Computed values

We ran DFT (r2SCAN) on NbTiHf2N4 [P3m1] and found that its volume of the conventional unit cell (Z = 1) is 86.93 Å³.
When RbHgGeF6 [I4/mmm] is calculated with hybrid DFT (HSE06), the volume of the conventional unit cell (36 atoms) is 1353 Å³.
When C15 NbCr2 [Fd-3m] is calculated with DFT (r2SCAN), the volume of the conventional unit cell is 330.5 Å³, the number of atoms in the cell is 24 and the volume per atom is 13.77 Å³.
We ran DFT (r2SCAN) on defect chalcopyrite CdIn2Te4 [I-4] and found that its volume of the conventional unit cell is 508.9 Å³, its number of formula units Z is 2 and its volume per atom is 36.35 Å³.
We ran HSEsol on Ga8W [I4/mmm] and found that its volume of the conventional unit cell is 290.6 Å³, its number of atoms in the cell is 18 and its volume per atom is 16.14 Å³.
When SnGaTi4 [P-6m2] is calculated with optB86b-vdW, the volume of the conventional unit cell is 101.8 Å³ and the number of atoms in the cell is 6.
We ran WC on InGaPAs [Pmm2] and found that its volume of the conventional unit cell is 95.86 Å³ and its number of formula units Z is 1.
We ran SevenNet-l3i5 (machine-learned potential) on silver indium ditelluride (AgInTe2) [Pna21] and found that its volume of the conventional unit cell is 562.2 Å³, its number of formula units Z is 4 and its volume per atom is 35.14 Å³.
When Ca2BaF6 [P63/mcm] is calculated with DFT (r2SCAN), the volume of the conventional unit cell (18 atoms) is 335.5 Å³.
We ran DFT (r2SCAN) on IrGdCa2 [Cmcm] and found that its volume of the conventional unit cell (16 atoms) is 472.8 Å³ and its volume per atom is 29.55 Å³.
We ran PBE+U on CrSrSi3O9 [Cc] and found that its volume of the conventional unit cell is 729.1 Å³, its number of formula units Z is 4 and its volume per atom is 13.02 Å³.
When MoCr2N3 [P-3m1] is calculated with DFT-PBEsol, the volume of the conventional unit cell is 53.89 Å³, the number of atoms in the cell is 6 and the volume per atom is 8.981 Å³.
We ran PET-OMat-S (machine-learned potential) on Cu3Co [Pm-3m] and found that its volume of the conventional unit cell (Z = 1) is 46.53 Å³.
We ran DFT (r2SCAN) on Mo3Ti3SiGe2 [P-62m] and found that its volume of the conventional unit cell is 138.7 Å³ and its number of formula units Z is 1.
We ran DFT (r2SCAN) on Zr13Hg6N8 [R-3m] and found that its volume of the conventional unit cell (hexagonal axes, Z = 3) is 1315 Å³.
When AlInO3 [R3c] is calculated with PBE+D3, the volume of the conventional unit cell (hexagonal axes, 30 atoms) is 313.2 Å³.